Q: What does Boltzmann equation in PET-MAD, on a structure that the potential relaxed and DFT didn't give for Cs7NaPb8 (Pa-3, cubic) (temperature: 300)?
A: The mean width of the phonons, as a share of their frequency, at 300 K by the Boltzmann equation in a learned potential is 9.01 %.